Zr2NbN3 (space group P-3m1) / PBE / volume of the conventional unit cell (6 atoms) 69.87 Å³
Zr2TaNb5O12 (space group P1) / PBEsol / volume of the conventional unit cell 276.2 Å³ / number of atoms in the cell 20
Rh3RuZr4 (space group Amm2) / PET-OMat-S (machine-learned potential) / volume of the conventional unit cell 290.4 Å³ / number of formula units Z 2
AlSr3O (space group Pm-3m) / r²SCAN / volume of the conventional unit cell (Z = 1) 138.5 Å³